ordered InGaS1.5Te1.5, two-dimensional (2D) nanosheet by DFT (r2SCAN) (remark: doubtful) => electron affinity (EA) 4.75 eV
Ag3NSeO3 (No. 161), (10-11)-oriented surface, terminated by half a plane of O, with AgNO beneath, from the bulk band edges by hybrid DFT (HSE06) => surface electron affinity (EA) 4.58 eV
KNaTeO3·3H2O (No. 159), (11-20)-oriented surface, terminated by H (out of OH), with O2H (out of O3H), H and O beneath, from the bulk band edges by DFT (r2SCAN) => surface electron affinity (EA) 0.89 eV
ScInCrF6 (C2), (100) surface, 11.6 Å film by DFT-PBEsol => surface electron affinity (EA) 3.35 eV